Computed values

We ran r2SCAN on La2Pd3Ge3 (space group Pmmn) and found that its volume is 20.8 Å^3/atom.

We ran r2SCAN+rVV10 on In<sub>2</sub>Zn<sub>2</sub>PtPdTi<sub>2</sub> (space group P-4m2) and found that its volume is 16.2 Å^3/atom.

When PCl<sub>3</sub> (space group P6<sub>3</sub>) is calculated with PET-MAD-S 1.6+D3(BJ) (machine-learned potential), the volume is 29.4 Å^3/atom.

When niobium molybdenum selenide (NbMo<sub>3</sub>Se<sub>8</sub>) (space group P-6m2) is calculated with r2SCAN+D3(BJ), the volume is 20.8 Å^3/atom.